Calculated properties

crystal	symmetry	theory	result	observed
Y2Th5O13	R3m	Boltzmann equation in r2SCAN	off-diagonal fraction κOD/κL at 300 K (BTE, r2SCAN) 22 %; directionally averaged lattice thermal conductivity κL at 300 K from the r2SCAN phonon BTE 3.75 W m-1 K-1; lattice thermal conductivity anisotropy κ_max/κ_min at 300 K (r2SCAN) 2.1; r2SCAN phonon thermal conductivity κph in the direction of poorest heat conduction at 300 K 2.14 W m-1 K-1; mean relative phonon linewidth at 300 K (r2SCAN) 3.0 %	-
In2O3	Pbcn	Boltzmann equation in r2SCAN	off-diagonal fraction κOD/κL at 300 K (BTE, r2SCAN) 4 %; lattice thermal conductivity (κxx + κyy + κzz)/3 at 300 K in r2SCAN 11.79 W m-1 K-1; κL anisotropy (max/min) at 300 K from the r²SCAN phonon BTE 1.03; minimum principal component of κph(300 K) from the BTE at the r²SCAN level 11.65 W m-1 K-1	In2O3 (Ia-3): thermal conductivity 10 W/(m K) (300 K)
ZnRh2O4	Fd-3m	Boltzmann equation in r2SCAN	off-diagonal fraction κOD/κL at 300 K (BTE, r2SCAN) 1 %; lattice thermal conductivity (κxx + κyy + κzz)/3 at 300 K in r2SCAN 52.8 W m-1 K-1; κL anisotropy (max/min) at 300 K from the r²SCAN phonon BTE 1.00; minimum principal component of κph(300 K) from the BTE at the r²SCAN level 52.76 W m-1 K-1; mean relative phonon linewidth at 300 K (BTE, r2SCAN) 0.3 %	-
Sr3GaN3	P63/m	r²SCAN	off-diagonal fraction κOD/κL at 300 K (BTE, r2SCAN) 4 %; κL anisotropy (max/min) at 300 K from the r²SCAN phonon BTE 1.52; minimum principal component of κph(300 K) from the BTE at the r²SCAN level 4.43 W m-1 K-1; mean relative phonon linewidth at 300 K (BTE, r2SCAN) 2.2 %; lattice thermal conductivity along the most conductive direction at 300 K (BTE, r2SCAN) 6.74 W m-1 K-1; phonon MFP at 50% of cumulative κL at 300 K from the Boltzmann transport equation with r2SCAN 46.5 nm	-
AlTaO4	C2/m	r²SCAN	off-diagonal fraction κOD/κL at 300 K (BTE, r2SCAN) 2 %; κL anisotropy (max/min) at 300 K from the r²SCAN phonon BTE 1.53; minimum principal component of κph(300 K) from the BTE at the r²SCAN level 14.98 W m-1 K-1; mean relative phonon linewidth at 300 K (BTE, r2SCAN) 1.3 %; lattice thermal conductivity along the most conductive direction at 300 K (BTE, r2SCAN) 22.98 W m-1 K-1; phonon MFP at 50% of cumulative κL at 300 K from the Boltzmann transport equation with r2SCAN 100.9 nm	-
berlinite (AlPO4)	P3121	Boltzmann equation in r2SCAN	off-diagonal fraction κOD/κL at 300 K (BTE, r2SCAN) 17 %; lattice thermal conductivity (κxx + κyy + κzz)/3 at 300 K in r2SCAN 3.33 W m-1 K-1; κL anisotropy (max/min) at 300 K from the r²SCAN phonon BTE 1.93; minimum principal component of κph(300 K) from the BTE at the r²SCAN level 2.54 W m-1 K-1; mean relative phonon linewidth at 300 K (BTE, r2SCAN) 2.7 %	-